Simulation summary

We ran DFT-HSE06 on NiPdO3 [C2/c, no. 15] and found that its computed E_g^dir is 1.80 eV. We ran DD-RSH-CAM on zinc oxide [P3m1, no. 156] and found that its computed E_g^dir is 3.782 eV. As measured, ZnO (wurtzite, P63mc) has a band gap of 3.37 eV (bulk). When D1a MoNi4 ((001) biaxial strain, ε = +1.5%) is calculated with DFT-r2SCAN, the lowest Γ-point phonon frequency excluding acoustic modes (imaginary reported as negative) is 199.7 cm-1. We ran DFT-r2SCAN on SrAg4Ga2 [P4_2/mnm, no. 136] and found that its Fermi-level DOS projected onto Sr 4d orbitals (per eV per Sr atom) is 0.46, its Fermi-level DOS projected onto Ag 4d orbitals (per eV per Ag atom) is 0.061, its Fermi-level DOS projected onto Ga 4s orbitals (per eV per Ga atom) is 0.054 and its Fermi-level DOS projected onto Ga 4p orbitals (per eV per Ga atom) is 0.67.